Simulation summary

According to AM05, Fe9CoPd2 [P4/mmm, No. 123] (remark: another spin order may be lower) has a magnetic moment of 26.55 μB per formula unit.
According to r2SCAN, CoB [Cmcm, No. 63] has a magnetic moment per formula unit of 0.00 μB.
According to PBE, VNi9Al2 [P4/mmm, No. 123] has a net moment of 0.02 μB per formula unit.
According to HSE06, Heusler MnCo2Si [Fm-3m, No. 225] has a net magnetic moment of 5.05 μB per formula unit.